Computed values

HfBi₂ [P4/nmm]; GGA-PBEsol; volume of the conventional unit cell (6 atoms) 158.0 Å³; volume per atom 26.33 Å³
SnSiTe₂F₂ [Pmn2₁]; rev-vdW-DF2; unit cell volume 321.1 Å³; number of formula units Z 2
Eu₃Ta₂O₈ [I4₁/a]; r²SCAN; unit-cell volume (Z = 8) 1475 Å³; volume per atom 14.18 Å³
KLiNb₂O₆ [R3]; GGA-PBE; unit cell volume (hexagonal axes) 391.8 Å³; number of atoms in the cell 30; volume per atom 13.06 Å³
Mn2Si [P63/mmc]; r²SCAN; cell volume 75.78 Å³; number of formula units Z 2
RhZnSn [F4̄3m]; HSE; unit-cell volume (12 atoms) 224.7 Å³; volume per atom 18.72 Å³
1T-NbS₂; r2SCAN+D3(BJ); cell volume V 57.77 Å³; number of formula units Z 1
GaWO₄F [P4/nmm]; r²SCAN; conventional cell volume (Z = 2) 183.5 Å³
KBC [P6̄m2]; HSE; cell volume V 34.59 Å³; number of formula units Z 1
AlGa₂N₃ [P3m1]; PET-OMat-S (machine-learned potential); cell volume V (Z = 1) 68.28 Å³
ZrRuFeSi [F4̄3m]; HSE; cell volume (Z = 4) 220.2 Å³
Cs2AlF5 [P-6m2]; r²SCAN; unit cell volume 334.9 Å³; number of formula units Z 2
SrPdPtBi₂ [P2₁/m]; r2SCAN+rVV10; volume of the unit cell 251.9 Å³; number of formula units Z 2
zinc-blende AlAs [F-43m]; GGA-PBE; unit-cell volume 188.4 Å³; number of formula units Z 4
Sc2In2YN5 [R-3m]; DFT-LDA; unit cell volume (hexagonal axes) 364.1 Å³; number of formula units Z 3; volume per atom 12.14 Å³
α-BeSO₄; MACE-MPA-0 (machine-learned potential); cell volume 148.5 Å³; number of atoms in the cell 12
CaYPt2 [C2]; SevenNet-l3i5 (machine-learned potential); cell volume V (8 atoms) 181.6 Å³; volume per atom 22.70 Å³
YTe2 [Immm]; r2SCAN+rVV10; cell volume 364.6 Å³; number of atoms in the cell 12
NiCu5Al6 [Cmmm]; MACE-MPA-0 (machine-learned potential); conventional cell volume (Z = 2) 310.0 Å³
C₁₂H₁₂ClNO₅ [P2₁]; r2SCAN+rVV10; volume of the conventional unit cell (Z = 2) 595.8 Å³
Fe₂Sb₂SeS [P1̄]; r²SCAN; conventional cell volume 206.5 Å³; number of formula units Z 2; volume per atom 17.20 Å³
Nb₂Se₈ICl [P1]; rev-vdW-DF2; cell volume V 305.1 Å³; number of formula units Z 1
Sb₂SeSI₂ [Pmc2₁]; PBE+D3; unit cell volume (12 atoms) 390.3 Å³
TiMo₆ [R3̄m]; HSE; cell volume (hexagonal axes) 323.3 Å³; number of formula units Z 3; volume per atom 15.39 Å³
ZrVSiGe [Pmm2]; DFT-LDA; volume of the unit cell (Z = 1) 62.64 Å³
WC-type VN; r²SCAN; unit cell volume (2 atoms) 16.96 Å³
TiMoVO6 [P42nm]; r²SCAN; conventional cell volume 186.1 Å³; number of formula units Z 2; volume per atom 10.34 Å³
Cs₂BaI₄ [C2/m]; r²SCAN; unit cell volume 747.4 Å³; number of formula units Z 2
Gd₂₄BiGa₇O₄₈ [Cm]; r²SCAN; unit-cell volume 2243 Å³; number of formula units Z 2
ScAl₄N₅ [Immm]; r²SCAN; volume of the unit cell 178.6 Å³; number of formula units Z 2
Sr₄AsBiO [I4mm]; r²SCAN; unit-cell volume (14 atoms) 418.9 Å³
Ca2IrAl3 [R-3m]; r²SCAN; volume of the conventional unit cell (hexagonal axes) 348.3 Å³; number of formula units Z 3